r2SCAN meta-GGA run on trigonal LaScPt2Sn2 (P-3m1) finished: per-atom electron population of the occupied La(5d) states = 2.0, EF-referenced center of mass of the occupied La 5d partial DOS = -2.35 eV, per-atom electron population of the occupied La(4f) states = 0.2, EF-referenced center of mass of the occupied La 4f partial DOS = -1.65 eV, per-atom electron population of the occupied Sc(3d) states = 1.8, EF-referenced center of mass of the occupied Sc 3d partial DOS = -2.44 eV
r2SCAN meta-GGA run on MgCuGa (Imma) finished: per-atom electron population of the occupied Cu(3d) states = 9.7, EF-referenced center of mass of the occupied Cu 3d partial DOS = -3.81 eV, per-atom electron population of the occupied Ga(4s) states = 1.3, EF-referenced center of mass of the occupied Ga 4s partial DOS = -7.31 eV, per-atom electron population of the occupied Ga(4p) states = 3.1, EF-referenced center of mass of the occupied Ga 4p partial DOS = -3.87 eV
r2SCAN meta-GGA run on tetragonal Ag12GaSn3 (P4/mmm) finished: per-atom electron population of the occupied Ag(4d) states = 9.8, EF-referenced center of mass of the occupied Ag 4d partial DOS = -5.03 eV, per-atom electron population of the occupied Ga(4s) states = 1.5, EF-referenced center of mass of the occupied Ga 4s partial DOS = -6.31 eV, per-atom electron population of the occupied Ga(4p) states = 2.5, EF-referenced center of mass of the occupied Ga 4p partial DOS = -3.28 eV
r2SCAN meta-GGA run on trigonal Pa2AmO6 (P-3m1) finished: per-atom electron population of the occupied Am(5f) states = 6.4, EF-referenced center of mass of the occupied Am 5f partial DOS = -1.17 eV, per-atom electron population of the occupied O(2p) states = 4.6, EF-referenced center of mass of the occupied O 2p partial DOS = -5.56 eV
r²SCAN+rVV10 run on hexagonal Mo3Te4Se2 (P-6m2) finished: per-atom electron population of the occupied Se(4p) states = 4.2, centre of gravity of the occupied Se 4p states with respect to the top of the valence band = -3.68 eV
r2SCAN meta-GGA run on CeAuIn (P-62m) finished: per-atom electron population of the occupied In(5s) states = 1.2, EF-referenced center of mass of the occupied In 5s partial DOS = -5.65 eV, per-atom electron population of the occupied In(5p) states = 2.2, EF-referenced center of mass of the occupied In 5p partial DOS = -2.44 eV
r2SCAN meta-GGA run on tetragonal TiPdPt14 (P4/mmm) finished: per-atom electron population of the occupied Ti(3d) states = 2.7, EF-referenced center of mass of the occupied Ti 3d partial DOS = -3.05 eV, per-atom electron population of the occupied Pd(4d) states = 9.2, EF-referenced center of mass of the occupied Pd 4d partial DOS = -2.94 eV, per-atom electron population of the occupied Pt(5d) states = 8.9, EF-referenced center of mass of the occupied Pt 5d partial DOS = -3.44 eV
r²SCAN+rVV10 run on Rb2SbCl3F2 (P-1) finished: per-atom electron population of the occupied Cl(3p) states = 5.6, centre of gravity of the occupied Cl 3p states with respect to the top of the valence band = -2.24 eV, per-atom electron population of the occupied F(2p) states = 5.6, centre of gravity of the occupied F 2p states with respect to the top of the valence band = -4.79 eV
r²SCAN+rVV10 run on rhombohedral LiAc2USe6 (R3) finished: per-atom electron population of the occupied Ac(6d) states = 1.7, per-atom electron population of the occupied Ac(5f) states = 0.4, centre of gravity of the occupied Ac 5f states with respect to the top of the valence band = -2.70 eV, per-atom electron population of the occupied U(6d) states = 2.7, per-atom electron population of the occupied U(5f) states = 2.9, centre of gravity of the occupied U 5f states with respect to the top of the valence band = -0.63 eV
r2SCAN meta-GGA run on Ni2W(CN)8 (I4/mcm) finished: per-atom electron population of the occupied N(2p) states = 3.7, centre of gravity of the occupied N 2p states with respect to the top of the valence band = -5.20 eV
r2SCAN meta-GGA run on hexagonal CsLi(NH2)2 (P6_222) finished: per-atom electron population of the occupied Cs(5p) states = 5.9, centre of gravity of the occupied Cs 5p states with respect to the top of the valence band = -8.19 eV, per-atom electron population of the occupied N(2p) states = 4.5, centre of gravity of the occupied N 2p states with respect to the top of the valence band = -2.50 eV, per-atom electron population of the occupied H(1s) states = 0.4, centre of gravity of the occupied H 1s states with respect to the top of the valence band = -5.69 eV
r2SCAN meta-GGA run on tetragonal LaRuRhAs2 (I-4m2) finished: per-atom electron population of the occupied La(5d) states = 2.1, EF-referenced center of mass of the occupied La 5d partial DOS = -2.85 eV, per-atom electron population of the occupied La(4f) states = 0.2, EF-referenced center of mass of the occupied La 4f partial DOS = -1.84 eV, per-atom electron population of the occupied Ru(4d) states = 7.3, EF-referenced center of mass of the occupied Ru 4d partial DOS = -2.79 eV
r2SCAN meta-GGA run on orthorhombic Hf4BN2 (Cmcm) finished: per-atom electron population of the occupied Hf(5d) states = 2.7, EF-referenced center of mass of the occupied Hf 5d partial DOS = -3.00 eV, per-atom electron population of the occupied B(2p) states = 2.6, EF-referenced center of mass of the occupied B 2p partial DOS = -2.54 eV, per-atom electron population of the occupied N(2p) states = 4.1, EF-referenced center of mass of the occupied N 2p partial DOS = -5.38 eV
r²SCAN+rVV10 run on orthorhombic C4H9NO3 (P2_12_12_1) finished: per-atom electron population of the occupied C(2p) states = 2.6, centre of gravity of the occupied C 2p states with respect to the top of the valence band = -4.95 eV, per-atom electron population of the occupied H(1s) states = 0.6, centre of gravity of the occupied H 1s states with respect to the top of the valence band = -5.57 eV, per-atom electron population of the occupied O(2p) states = 4.8, centre of gravity of the occupied O 2p states with respect to the top of the valence band = -2.81 eV
r2SCAN meta-GGA run on tetragonal Mg8Ag (I4/mmm) finished: per-atom electron population of the occupied Ag(4d) states = 9.9, EF-referenced center of mass of the occupied Ag 4d partial DOS = -5.28 eV
r²SCAN+rVV10 run on monoclinic SrSn3S4 (Pm) finished: per-atom electron population of the occupied Sn(5s) states = 1.8, centre of gravity of the occupied Sn 5s states with respect to the top of the valence band = -5.62 eV, per-atom electron population of the occupied Sn(5p) states = 1.8, per-atom electron population of the occupied S(3p) states = 4.8, centre of gravity of the occupied S 3p states with respect to the top of the valence band = -2.87 eV